{"compound": "Li2(OH)I", "space_group": "Pnma, orthorhombic", "system": "holmium substituting for lithium, in the growth regime where the defect forms most readily", "method": "r²SCAN with HSE06 band edges", "formation energy in the +2 charge state with the Fermi level at the valence band maximum [eV]": -0.63, "formation energy in the +1 charge state with the Fermi level at the valence band maximum [eV]": 2.81, "formation energy in the 0 charge state with the Fermi level at the valence band maximum [eV]": 7.45, "formation energy in the -1 charge state with the Fermi level at the valence band maximum [eV]": 12.57, "formation energy in the -2 charge state with the Fermi level at the valence band maximum [eV]": 18.80}
{"compound": "BaMg2Bi2", "space_group": "P-3m1, trigonal", "system": "potassium substituting for barium, in the growth regime where the defect forms most readily", "method": "r²SCAN+rVV10 with HSE06 band edges", "formation energy in the 0 charge state with the Fermi level at the valence band maximum [eV]": 0.38, "formation energy in the -1 charge state with the Fermi level at the valence band maximum [eV]": 0.40}
{"compound": "CaB2C2", "space_group": "I4/mcm, tetragonal", "system": "vacancy on the carbon sublattice, in the growth regime where the defect forms most readily", "method": "r²SCAN with HSE06 band edges", "remark": "further charges may be stable", "formation energy in the +4 charge state with the Fermi level at the valence band maximum [eV]": 0.66, "formation energy in the +3 charge state with the Fermi level at the valence band maximum [eV]": 0.70, "formation energy in the +2 charge state with the Fermi level at the valence band maximum [eV]": 0.63}
{"compound": "cubic silver(I) oxide", "system": "cadmium substituting for silver, in equilibrium with the competing phases the host would decompose into", "method": "r²SCAN with HSE06 band edges", "remark": "further charges may be stable", "formation energy in the +1 charge state with the Fermi level at the valence band maximum [eV]": 0.77, "formation energy in the 0 charge state with the Fermi level at the valence band maximum [eV]": 1.76}
{"compound": "CaMgSi", "space_group": "Pnma", "system": "Tb on Ca's site, in the growth that favours it most", "method": "r²SCAN with HSE06 band edges", "formation energy in the +1 charge state with the Fermi level at the valence band maximum [eV]": 0.21, "formation energy in the 0 charge state with the Fermi level at the valence band maximum [eV]": 0.49}
{"compound": "CsPbAsO4", "space_group": "P21/m, monoclinic", "system": "molybdenum substituting for arsenic, in the growth regime where the defect forms most readily", "method": "r²SCAN with HSE06 band edges", "remark": "further charges may be stable", "formation energy in the +1 charge state with the Fermi level at the valence band maximum [eV]": -1.85, "formation energy in the 0 charge state with the Fermi level at the valence band maximum [eV]": 1.87, "formation energy in the -1 charge state with the Fermi level at the valence band maximum [eV]": 5.64, "formation energy in the -2 charge state with the Fermi level at the valence band maximum [eV]": 10.04}
{"compound": "KBOF2", "space_group": "P21/c, monoclinic", "system": "antisite oxygen on the fluorine sublattice, 4e site at (0.42, 0.17, 0.68), most favorable growth conditions for the defect", "method": "r²SCAN with HSE06 band edges", "remark": "further charges may be stable", "formation energy in the +1 charge state with the Fermi level at the valence band maximum [eV]": 0.79, "formation energy in the 0 charge state with the Fermi level at the valence band maximum [eV]": 1.57, "formation energy in the -1 charge state with the Fermi level at the valence band maximum [eV]": 4.80}
{"compound": "Zn2GeSiN4", "space_group": "P21, monoclinic", "system": "vacancy on the silicon sublattice, in equilibrium with the competing phases the host would decompose into", "method": "r²SCAN with HSE06 band edges", "remark": "further charges may be stable", "formation energy in the +2 charge state with the Fermi level at the valence band maximum [eV]": 3.60, "formation energy in the +1 charge state with the Fermi level at the valence band maximum [eV]": 5.12, "formation energy in the 0 charge state with the Fermi level at the valence band maximum [eV]": 7.26, "formation energy in the -1 charge state with the Fermi level at the valence band maximum [eV]": 10.14, "formation energy in the -2 charge state with the Fermi level at the valence band maximum [eV]": 12.90, "formation energy in the -3 charge state with the Fermi level at the valence band maximum [eV]": 16.22}
{"compound": "indium gallium zinc oxide", "space_group": "R3m, rhombohedral", "system": "phosphorus substituting for oxygen, 3a site (0, 0, 0.1), most favorable growth conditions for the defect", "method": "r²SCAN with HSE06 band edges", "remark": "further charges may be stable", "formation energy in the -1 charge state with the Fermi level at the valence band maximum [eV]": 7.68}
{"compound": "MgCd2ZnO4", "space_group": "Imma, orthorhombic", "system": "vacancy on the magnesium sublattice, in the growth regime where the defect forms most readily", "method": "r²SCAN with HSE06 band edges", "formation energy in the +2 charge state with the Fermi level at the valence band maximum [eV]": 3.39, "formation energy in the -1 charge state with the Fermi level at the valence band maximum [eV]": 4.41, "formation energy in the -2 charge state with the Fermi level at the valence band maximum [eV]": 4.76}
{"compound": "tetragonal barium molybdate", "system": "vacancy on the oxygen sublattice, in the growth regime where the defect forms most readily", "method": "r²SCAN with HSE06 band edges", "remark": "further charges may be stable", "formation energy in the +2 charge state with the Fermi level at the valence band maximum [eV]": -5.25, "formation energy in the +1 charge state with the Fermi level at the valence band maximum [eV]": -1.64, "formation energy in the 0 charge state with the Fermi level at the valence band maximum [eV]": 1.90, "formation energy in the -1 charge state with the Fermi level at the valence band maximum [eV]": 7.24}
{"compound": "NdSF", "space_group": "P4/nmm", "system": "interstitial S, in the growth that favours it most", "method": "r²SCAN with HSE06 band edges", "formation energy in the +2 charge state with the Fermi level at the valence band maximum [eV]": 1.80, "formation energy in the +1 charge state with the Fermi level at the valence band maximum [eV]": 2.45, "formation energy in the 0 charge state with the Fermi level at the valence band maximum [eV]": 3.15}